Task: estimate the PBE+D3(BJ) result for SbVAs2I2 in P-6m2.
Answer: cell volume 160.8 Å³, number of formula units Z 1 and volume per atom 26.79 Å³

Q: What does r²SCAN give for Ba₂Be₂ZrO₆ in R3̄m?
A: The cell volume (hexagonal axes, 33 atoms) is 444.2 Å³.

Task: estimate the GFN1-xTB (tight binding) result for SnGe₃ in R3m.
Answer: cell volume (hexagonal axes) 630.1 Å³ and number of formula units Z 6

Task: estimate the HSE06+D3 result for BiHgF8 in P-1.
Answer: cell volume (20 atoms) 320.8 Å³

Task: estimate the r²SCAN result for Y2ScInN4 in I-4m2.
Answer: cell volume 215.0 Å³ and number of atoms in the cell 16

Task: estimate the r2SCAN+D3(BJ) result for C8H6Br4 in P-1.
Answer: cell volume (18 atoms) 262.8 Å³

Q: What does vdW-DF give for Cs₂MoO₂S₂ in C2/c?
A: The cell volume (28 atoms) is 831.9 Å³.

Q: What does GGA-PBEsol give for Ba₂TaAs₃ in Cmcm?
A: The cell volume (24 atoms) is 659.3 Å³.

Task: estimate the MACE-MPA-0 (machine-learned potential) result for TiIr₂NbO₈ in Imm2.
Answer: cell volume 272.7 Å³ and number of atoms in the cell 24

Task: estimate the rMS-RPBEl result for NaN₃ in R3̄m.
Answer: cell volume (hexagonal axes) 196.1 Å³ and number of atoms in the cell 12

Task: estimate the r²SCAN result for VB₃ in R3̄m.
Answer: cell volume (hexagonal axes, 24 atoms) 201.5 Å³ and volume per atom 8.395 Å³

Task: estimate the B3LYP result for Cu₈Sn₃TaS₁₂ in P1.
Answer: cell volume (24 atoms) 513.6 Å³

Task: estimate the MACE-MPA-0 (machine-learned potential) result for Ti₄NbC₄ in I4/m.
Answer: cell volume (18 atoms) 206.2 Å³ and volume per atom 11.45 Å³

Q: What does r²SCAN give for RhIr₂PtAl₄ in P4/mmm?
A: The cell volume is 108.9 Å³ and the number of formula units Z is 1.

Task: estimate the r²SCAN result for LuReC2 in P63/mmc.
Answer: cell volume 91.84 Å³ and number of atoms in the cell 8

Q: What does r2SCAN+rVV10 give for CsLaSi₂Te₂O₁₂ in P3̄?
A: The cell volume is 254.3 Å³ and the number of formula units Z is 1.